Calculated properties

formula, space group, case, method, result, experimental value
Heusler ZrCu₂Al, Fm-3m, -, SevenNet-l3i5 (machine-learned potential), volume 15 Å³ per atom, -
NaLiAu, Pnma, -, DFT-r2SCAN, least plasma energy over polarisations 3.73 eV; share of sunlight that a flat surface absorbs 30 %; plasmonic quality −ε1/ε2 at 633 nm 1.99; reflectance at 633 nm 78 %; transmittance of daylight through a film 10 nm thick 62 %, -
CuNbTe2, P63mc, -, r2SCAN+rVV10, density 7.46 g/cm³; energy above competing phases 85 meV/atom; cohesive energy 4.30 eV/atom, -
rock-salt lanthanum monoselenide, Fm-3m, -, DFT-PBEsol, density 6.634 g/cm³; mean distance to the nearest neighbour 3.010 Å; lattice constant a 6.020 Å; mean distance from the Se site to its 6 nearest neighbours 3.010 Å, a = 6.066 Å (NaCl type)
ThCr2Si2-type LaCo₂Si₂, -, -, DFT-r2SCAN, shear modulus 82.2 GPa; Young's modulus 201 GPa, -
GaAl2As3, P3m1, -, PET-OMAD-S (machine-learned potential), formation energy -0.4 eV per atom, -
LiMnCrS₄, Imma, -, DFT-PBE, density 3.21 g/cm³; cohesive energy 3.94 eV/atom; states at Fermi level 0.04 per eV per atom, -
Y₃Si₂C₂, Imma, spin-paired calculation, DFT-PBE, formation energy -0.6 eV per atom, -